Calculated properties

Within SevenNet-0 (machine-learned potential), Hf$_2$AuNi (Amm2, No. 38) is found to have a bulk elastic modulus of 140 GPa. TaWAu$_8$ (Cmmm, No. 65) was studied in PBEsol, where its bulk elastic modulus equals 195 GPa. Within r2SCAN, SrHfPt (P4/nmm, No. 129) is found to have a bulk elastic modulus of 60 GPa. Li2VF6 (P42/mnm) was studied in r2SCAN+U, where its bulk elastic modulus equals 57 GPa.